First-principles data

DFT-r2SCAN gives GeMg4O5 (#139) a volume of the conventional unit cell (20 atoms) of 204.3 Å³.
DFT-r2SCAN gives K6AmO6 (#148) a unit-cell volume (hexagonal axes) of 728.1 Å³, a number of atoms in the cell of 39 and a volume per atom of 18.67 Å³.
r2SCAN+SOC gives AuIn2Ga (#160) a unit cell volume (hexagonal axes, 12 atoms) of 279.2 Å³.
MACE-MPA-0 (machine-learned potential) predicts that FeIr2 (#12) (remark: not the ground state) has a unit cell volume of 163.7 Å³ and a number of formula units Z of 4.
TM predicts that AgAlS2 (silver aluminum sulfide) (#115) has a volume of the conventional unit cell (Z = 1) of 83.33 Å³.
r2SCAN+rVV10 gives C5H10N2F2 (#15) a unit cell volume (76 atoms) of 609.5 Å³.
DFT-PBEsol predicts that Ba3Ti2O7 (#139) has a unit cell volume (24 atoms) of 335.1 Å³.
DFT-PBE gives Sr2HfSnO6 (I4/m) a conventional cell volume of 278.4 Å³ and a number of atoms in the cell of 20.